Calculated properties

r²SCAN predicts that In11Sn in P6/mmm has a calculated band gap including spin-orbit coupling of 0.00 eV. r²SCAN gives IrMo2Ti3 in Cmmm, No. 65 a calculated band gap including spin-orbit coupling of 0.00 eV.